Rb2InBiI6 (R3, #146)
functional: r²SCAN
unit cell volume (hexagonal axes, 30 atoms): 1462 Å³
volume per atom: 48.75 Å³

CoOs3 (Pm-3m, #221)
functional: r²SCAN
unit cell volume (4 atoms): 52.52 Å³